Computed values

With r²SCAN, we obtain for cubic ZrIrPdSn in F-43m an E above hull of 99 meV/atom, a cohesive energy of 5.73 eV atom⁻¹, a density of states at the Fermi level of 0.63 per eV per atom, a bare Sommerfeld coefficient of 5.88 mJ/(mol K²), a volumetric mass density of 11.97 g/cc and a ΔEf with SOC of -0.675 eV atom⁻¹. Calculations on tetragonal Ti4NiAl11 in P4mm with r²SCAN yield an E above hull of 58 meV/atom, a cohesive energy of 4.36 eV atom⁻¹, a density of states at the Fermi level of 0.32 per eV per atom, a bare Sommerfeld coefficient of 12.3 mJ/(mol K²) and a volumetric mass density of 3.73 g/cc. Calculations on skutterudite BaFe4Sb12 with r²SCAN yield an E above hull of 49 meV/atom, a cohesive energy of 3.13 eV atom⁻¹, a density of states at the Fermi level of 0.33 per eV per atom, a bare Sommerfeld coefficient of 13.1 mJ/(mol K²), a volumetric mass density of 7.63 g/cc and a ΔEf with SOC of -0.112 eV atom⁻¹. Experiment gives BaFe4Sb12 (Im-3) a Sommerfeld coefficient of 104 mJ/(mol K²) (filled skutterudite, C/T extrapolated to 0 K). With r²SCAN, we obtain for Ca2GaGe in Amm2 an E above hull of 0.0 meV/atom, a cohesive energy of 3.42 eV atom⁻¹, a density of states at the Fermi level of 0.26 per eV per atom, a bare Sommerfeld coefficient of 2.44 mJ/(mol K²) and a volumetric mass density of 3.64 g/cc. With r²SCAN, we obtain for orthorhombic La3Cu3Zn in Cmcm an E above hull of 28 meV/atom, a cohesive energy of 3.76 eV atom⁻¹, a density of states at the Fermi level of 0.91 per eV per atom, a bare Sommerfeld coefficient of 15.05 mJ/(mol K²) and a volumetric mass density of 7.06 g/cc. With r²SCAN, we obtain for rhombohedral Co2Te3 in R-3c an E above hull of 73 meV/atom, a cohesive energy of 3.33 eV atom⁻¹, a density of states at the Fermi level of 0.29 per eV per atom, a bare Sommerfeld coefficient of 3.45 mJ/(mol K²), a volumetric mass density of 7.93 g/cc and a ΔEf with SOC of -0.072 eV atom⁻¹. Calculations on cubic DyNi4Cd in F-43m with r²SCAN yield an E above hull of 0.0 meV/atom, a density of states at the Fermi level of 0.51 per eV per atom, a bare Sommerfeld coefficient of 7.14 mJ/(mol K²), a volumetric mass density of 10.07 g/cc and a net magnetisation without the 4f contribution of 0.62 μB per formula unit. With r²SCAN, we obtain for rhombohedral YCuZn6 in R-3m an E above hull of 115 meV/atom, a cohesive energy of 2.31 eV atom⁻¹, a density of states at the Fermi level of 0.29 per eV per atom, a bare Sommerfeld coefficient of 5.52 mJ/(mol K²) and a volumetric mass density of 7.07 g/cc. With r²SCAN, we obtain for CaPt2Si in Pnma an E above hull of 50 meV/atom, a cohesive energy of 5.56 eV atom⁻¹, a density of states at the Fermi level of 0.31 per eV per atom, a bare Sommerfeld coefficient of 2.88 mJ/(mol K²), a volumetric mass density of 10.88 g/cc and a ΔEf with SOC of -0.997 eV atom⁻¹. With r²SCAN, we obtain for orthorhombic LaScGa in Cmcm an E above hull of 64 meV/atom, a cohesive energy of 4.08 eV atom⁻¹, a density of states at the Fermi level of 0.57 per eV per atom, a bare Sommerfeld coefficient of 4.05 mJ/(mol K²) and a volumetric mass density of 5.16 g/cc. Calculations on CuAgZn in P4/nmm with r²SCAN yield an E above hull of 24 meV/atom, a cohesive energy of 2.79 eV atom⁻¹, a density of states at the Fermi level of 0.24 per eV per atom, a bare Sommerfeld coefficient of 1.74 mJ/(mol K²) and a volumetric mass density of 9.30 g/cc. With r²SCAN, we obtain for Mn2N in P42/mnm an E above hull of 5 meV/atom, a cohesive energy of 4.24 eV atom⁻¹, a density of states at the Fermi level of 0.29 per eV per atom, a bare Sommerfeld coefficient of 2.04 mJ/(mol K²) and a volumetric mass density of 6.03 g/cc. Experimentally, Mn2N (phase not stated) has a density of 6.51 g/cm³ (X-ray). With r²SCAN, we obtain for cubic NbZn7 in Fm-3m an E above hull of 63 meV/atom, a cohesive energy of 2.14 eV atom⁻¹, a density of states at the Fermi level of 0.25 per eV per atom, a bare Sommerfeld coefficient of 4.72 mJ/(mol K²) and a volumetric mass density of 7.68 g/cc. Calculations on Zr6CoPt2 in Amm2 with r²SCAN yield an E above hull of 65 meV/atom, a cohesive energy of 6.14 eV atom⁻¹, a density of states at the Fermi level of 0.87 per eV per atom, a bare Sommerfeld coefficient of 18.45 mJ/(mol K²), a volumetric mass density of 9.34 g/cc and a ΔEf with SOC of -0.562 eV atom⁻¹. With r2SCAN+rVV10, we obtain for tetragonal Nd2Sb in I4/mmm an E above hull of 0.0 meV/atom, a density of states at the Fermi level of 0.84 per eV per atom, a bare Sommerfeld coefficient of 5.97 mJ/(mol K²), a volumetric mass density of 7.45 g/cc, a net magnetisation without the 4f contribution of 0.73 μB per formula unit and a ΔEf with SOC of -1.037 eV atom⁻¹. With r²SCAN, we obtain for tetragonal Pt5AgAs in P4/mmm an E above hull of 46 meV/atom, a cohesive energy of 4.99 eV atom⁻¹, a density of states at the Fermi level of 0.65 per eV per atom, a bare Sommerfeld coefficient of 10.64 mJ/(mol K²), a volumetric mass density of 16.99 g/cc and a ΔEf with SOC of -0.079 eV atom⁻¹.